DFT results

HSE06 hybrid DFT run on monoclinic ZnInPS (Cm) finished: conventional cell volume = 184.7 Å³, number of atoms in the cell = 8
r2SCAN+U+rVV10 run on CoSn2Br6 (C2/c) finished: unit cell volume (36 atoms) = 1180 Å³
DFT-LDA run on tetragonal YInN2 (P4/mmm) finished: volume of the unit cell = 53.07 Å³, number of formula units Z = 1
rVV10 run on rhombohedral HfZr2S3Se3 (R3) finished: cell volume (hexagonal axes) = 660.0 Å³, number of atoms in the cell = 27, volume per atom = 24.44 Å³
DFT (PBEsol) run on zinc monoselenide (ZnSe) finished: conventional cell volume (Z = 4) = 179.2 Å³, volume per atom = 22.40 Å³
HSEsol run on PbZrO4 (P2/c) finished: conventional cell volume = 152.3 Å³, number of formula units Z = 2, volume per atom = 12.69 Å³
r2SCAN meta-GGA run on monoclinic Co3Pt4Ni2 (C2/m) finished: volume of the conventional unit cell (Z = 2) = 234.1 Å³
LAK run on NbRuMo2 (F-43m) finished: conventional cell volume = 263.1 Å³, number of formula units Z = 4